Computed values

* HfSiTe4 in P21/m: r2SCAN+rVV10 magnetic moment 0.00 μB per formula unit
* MnGe2I6 in P-31m: r2SCAN+U+rVV10 net magnetic moment per f.u. 0.00 Bohr magnetons
* Sr2WCrO6 in P4/mmm: LDA (remark: another spin order may be lower) total magnetic moment 2.23 μB/formula unit
* Ni2SnRuO6 in R3: r2SCAN+U+rVV10 (remark: the magnetic order is undecided) total spin moment 0.00 μB/formula unit
* Hf2Se in P63/mmc: r2SCAN+rVV10 magnetic moment 0.00 μB/formula unit
* LiRh3 in Imm2: PBE magnetic moment per formula unit 0.00 μB
* Co2SiB2 in Immm: r²SCAN (remark: the magnetic order is undecided) magnetic moment 0.00 μB per formula unit
* TaSiAs in P4/nmm: r²SCAN total magnetic moment 0.00 μB/formula unit